Crystal, Space group, Case, Theory, Remark, Result
HfZr3N, "Pm-3m, #221", -, DFT (r2SCAN), -, L* (CIELAB colour) 78; a* coordinate in CIELAB color space -1; b* value 3; CIELAB chroma 3
K2Y2NpO6, "C2/m, #12", -, DFT (r2SCAN), -, ΔEf -3.15 eV atom⁻¹
K2Cu3(SeO3)4, "P-1, #2", -, r²SCAN+U, -, ΔEf -1.11 eV atom⁻¹
C12H24MgO2, "P-1, #2", "(001) surface, top layer H, then H2C", r²SCAN+rVV10, -, vertical relaxation of surface hydrogen (negative towards the centre of the slab) 0.14 Å
SmIr2Si2, I4/mmm, -, HSEsol, -, theoretical band gap 0.00 eV
Hf5Si3, "P63/mcm, #193", "(10-10) surface, top layer Hf, then Hf and Si and, on the other side, top layer HfSi, then Hf", DFT (r2SCAN), -, "mean surface energy γ 2.34 J/m^2; average of the principal surface stresses (mean of both faces, tension positive) 1.1 N/m"
Ag3BiF7, "Cm, #8", -, DFT (r2SCAN), -, energy above the hull (EAH) 39 meV/atom; E_coh 3.25 eV atom⁻¹; crystal density 6.42 g/cc; ΔHf (incl. SOC) -1.652 eV atom⁻¹
Ba3Fe2SnO9, "P-3m1, #164", -, r²SCAN+U, "may be too low, without LO-TO splitting", highest lattice vibrational frequency 680 1/cm
Tl2(SeH)I, "P21/m, #11", -, r²SCAN+rVV10, -, DOS-weighted average of E − E_VBM over occupied Se 4p states -2.38 eV; 5p-projected electron count per I site in the occupied bands 5.3; DOS-weighted average of E − E_VBM over occupied I 5p states -1.70 eV
Cs2Rb2P2O7, "C2/m, #12", -, DFT (r2SCAN), -, energy above the hull (EAH) 1 meV/atom; E_coh 4.68 eV atom⁻¹; crystal density 4.11 g/cc
K2Tl3InBr6, "C2, #5", -, B3PW91, -, theoretical band gap 3.73 eV
YSb3O9, "Cmcm, #63", -, DFT (r2SCAN), -, energy above the hull (EAH) 26 meV/atom; E_coh 4.84 eV atom⁻¹; crystal density 6.03 g/cc; ΔHf (incl. SOC) -1.957 eV atom⁻¹
Ga3BiSeTe5, "Cm, #8", lattice fixed to that of BiSb3SeTe5, r²SCAN+rVV10, -, minimum optical phonon frequency ω_min at the Γ point (imaginary modes negative) 28.53 1/cm
CoPt2Cu, P4/mmm, "(110) surface, 5.7 Å film", PBEsol+DMFT, -, theoretical band gap 0.00 eV
Al4C2SeS, P3m1, -, hybrid DFT (HSE06), -, theoretical Eg (direct) 3.95 eV
CsNaTiF6, "Pbcm, #57", -, DFT (r2SCAN), -, maximum polar-mode LO frequency ωLO 667 1/cm
SrAu2O4, "I41/a, #88", T/K = 600, DFT (r2SCAN), -, frequency at which the normalised accumulated lattice thermal conductivity for 100 nm crystallites reaches 50% 66 1/cm; frequency at which the normalised accumulated lattice thermal conductivity for 100 nm crystallites reaches 90% 166 1/cm
Zn4Ta2O9, "P-3c1, #165", T/K = 300, DFT (r2SCAN), -, median MFP of heat-carrying phonons 20 nm; median heat-carrier speed 2.7 km/s; median τ of heat-carrying phonons 6.9 ps
Sr2O(SO4), "C2/m, #12", -, DFT (r2SCAN), has imaginary modes, largest imaginary phonon frequency -41 1/cm; highest lattice vibrational frequency 1213 1/cm; maximum ωLO(Γ) 1213 1/cm
UCo4Sn, "F-43m, #216", -, DFT (r2SCAN), -, unscreened Drude plasma energy 1.21 eV; energy of the lowest plasmon mode 16.01 eV; plasmonic quality factor −ε1/ε2 at 633 nm 0.03; solar absorptivity of the opaque material 41 %; light transmittance τv of a 10 nm layer 17 %; interband ε2 averaged over 800–2500 nm 42
CuZn2, "Cmcm, #63", -, DFT (r2SCAN), -, nearest-neighbour Cu–Zn distance 2.56 Å
Ta2VCN2, "Pm, #6", -, DFT (PBEsol), -, volume 10.7 Å³ per atom
Ga_Si at the Al(001)/Si(001) interface, -, 1.69·10¹⁴ at./cm², hybrid DFT (HSE06), another sort of site lies lower; an idealized interface; the same calculation in r2SCAN failed its lab check, change in n-type Schottky barrier height (doped − undoped) 0.03 eV
MoSeTe, "P63mc, #186", "nanosheet, 2L", rev-vdW-DF2, doubtful, surface ionization energy 4.45 eV